Q: What does GGA-PBEsol give for the potassium osmium sulfide K₃OsS₄ (space group I4/mmm, no. 139)?
A: The net spin moment is 0.1 μB/atom.

Q: What does r²SCAN give for La3Ni7B2 (space group R-3m)?
A: The ⟨ε2^inter⟩ (800–2500 nm) is 37.

Task: estimate the r²SCAN result for the terbium ruthenium boride TbRu₃B₂ (space group P6/mmm, no. 191).
Answer: electron-phonon resistivity at 300 K 37 μΩ-cm

Q: What does r²SCAN give for Mg3NiAl3Ge2 (space group P-62m)?
A: The reflectance trough wavelength is 500 nm and the reflectance at the dip is 57 %.